Calculated properties

## amorphous SiO2/HfO2 with an oxide layer of 50% Ba and 50% Cs
DFT-r2SCAN results
remark: a learned potential made the glass
increase in total thickness (Δd): 3.54 angstrom
(E − E_crystalline oxide) per cation: -1.50 eV